{"compound": "AgSn2", "space_group": "I4/mmm", "system": "Mössbauer signal from 119Sn nuclei", "method": "r²SCAN", "Sn isomer shift relative to CaSnO3 or SnO2 [mm/s]": 2.83, "Mössbauer quadrupole splitting of tin [mm/s]": -0.14, "Vzz(Sn) [×10²¹ V/m²]": 1.66, "EFG asymmetry parameter η at the Sn site": 0.00}
{"compound": "C8H8O14P2Sn4", "space_group": "P2_1/c", "method": "r2SCAN+rVV10", "44 component of the elastic stiffness tensor in Voigt notation [GPa]": 16.5, "55 component of the elastic stiffness tensor in Voigt notation [GPa]": 12.7, "66 component of the elastic stiffness tensor in Voigt notation [GPa]": 15.9, "15 component of the elastic stiffness tensor in Voigt notation [GPa]": 4.7, "25 component of the elastic stiffness tensor in Voigt notation [GPa]": 3.5, "35 component of the elastic stiffness tensor in Voigt notation [GPa]": 2.1}
{"compound": "lithium magnesium alanate", "space_group": "P2_1/c", "method": "r²SCAN", "calculated direct gap Eg^dir [eV]": 5.58}
{"compound": "Fe6Si", "space_group": "R-3m", "method": "r²SCAN", "remark": "metallic, and in good metals electrons carry most of the heat", "κe at 300 K (Wiedemann–Franz, PBEsol) [W m-1 K-1]": 28, "K/G": 2.67, "longitudinal speed of sound [km/s]": 5.73, "transverse sound velocity [km/s]": 2.87, "mean acoustic wave velocity [km/s]": 3.21, "Debye temperature (ΘD) [K]": 424, "minimum lattice contribution to the thermal conductivity [W m-1 K-1]": 1.3}
{"compound": "Nb4V2Si3C3", "space_group": "C2/c", "method": "r²SCAN", "calculated energy gap [eV]": 0.0}
{"compound": "2H-molybdenum sulfide selenide", "method": "HSE06 + spin-orbit coupling", "Seebeck coefficient S (undoped, DOS scattering, 900 K) [μV K⁻¹]": 583}
{"compound": "Y3Fe", "space_group": "Cmcm", "method": "r²SCAN", "maximum spin moment within an atomic sphere [μ_B]": 2.45}
{"compound": "Ca6FeN5 (10-12) surface", "space_group": "P6_3/mcm", "system": "terminated by Ca over N, Ca, N, Ca and Fe", "method": "r²SCAN", "outward displacement of the outermost Ca atoms relative to the slab centre [Å]": -0.06}
{"compound": "Li6ZnF8", "space_group": "Fm-3m", "method": "r²SCAN", "minimum Zn–F interatomic distance [Å]": 1.99, "minimum Li–F interatomic distance [Å]": 2.04}
{"compound": "calcium metaniobate", "space_group": "C2/m", "system": "temp. 300 K", "method": "r²SCAN", "cutoff frequency for 50% of the phonon heat transport in 100 nm grains [cm-1]": 99, "cutoff frequency for 90% of the phonon heat transport in 100 nm grains [cm-1]": 369}
{"compound": "CuPdAs", "space_group": "P4/nmm", "system": "on the lattice of RhPdAs", "method": "HISS", "calculated energy gap [eV]": 0.0}
{"compound": "KTlBr4", "space_group": "Pnna", "method": "DD-r2SCANH with spin-orbit coupling", "calculated energy gap [eV]": 3.8}
{"compound": "FeAsP", "space_group": "P2_1/c", "system": "positive charge carriers (holes)", "method": "r2SCAN + spin-orbit coupling", "remark": "The undoped crystal's own electrons and holes change the coefficient by 10 μV/K or more up to 10¹⁹ per cm³ at 600 K and up to 10²⁰ at 900 K, and the second set's often at heavier doping and lower temperature too. Those values, of which some even have their sign reversed, hang on the gap, and on giving electrons and holes the same relaxation time. r2SCAN usually makes a gap too narrow", "thermopower at 600 K for a doping level of 1e+18 cm⁻³ [μV K⁻¹]": -79, "thermopower at 600 K for a doping level of 1e+19 cm⁻³ [μV K⁻¹]": 460, "thermopower at 600 K for a doping level of 1e+20 cm⁻³ [μV K⁻¹]": 410, "thermopower at 600 K for a doping level of 1e+21 cm⁻³ [μV K⁻¹]": 218}
{"compound": "BaNiRhZn", "space_group": "R3m", "method": "r²SCAN", "unscreened plasma frequency [eV]": 3.84, "r.m.s. Fermi speed [×10⁵ m/s]": 4.80, "ρ0 × λ [×10⁻¹⁶ Ω m²]": 17.5, "minimum plasma frequency [eV]": 2.12, "maximum Drude plasma frequency [eV]": 4.46, "ρ × λ (best axis) [×10⁻¹⁶ Ω m²]": 13.1}
{"compound": "Ni2GaSeS2", "space_group": "P1", "method": "r2SCAN shifted to the HSE06 gap", "refractive index at 589 nm for light polarized at 23° to a": 3.10, "real part of the refractive index at 589 nm with the electric field 51° off the b axis": 3.73, "refractive index (589 nm, 14° from c)": 4.29}
{"compound": "FeAs4", "space_group": "C2/m", "method": "r²SCAN", "K/G": 1.31, "longitudinal speed of sound [km/s]": 5.82, "transverse sound velocity [km/s]": 3.58, "mean acoustic wave velocity [km/s]": 3.95, "Debye temperature (ΘD) [K]": 448, "minimum lattice contribution to the thermal conductivity [W m-1 K-1]": 1.0}